Task: estimate the MS1 result for tetragonal W2MoB2 (#127).
Answer: volume of the unit cell 113.6 Å³, number of formula units Z 2 and volume per atom 11.36 Å³

Task: estimate the r2SCAN result for orthorhombic K2Ba2SCl4 (#36).
Answer: unit cell volume 1211 Å³, number of formula units Z 4 and volume per atom 33.65 Å³

Task: estimate the r2SCAN result for cubic ErHg2In (#225).
Answer: volume of the unit cell (16 atoms) 371.0 Å³

Task: estimate the PET-OMAD-S+D3(BJ) (machine-learned potential) result for trigonal Cd2AsCl (#156).
Answer: unit-cell volume (4 atoms) 109.2 Å³ and volume per atom 27.30 Å³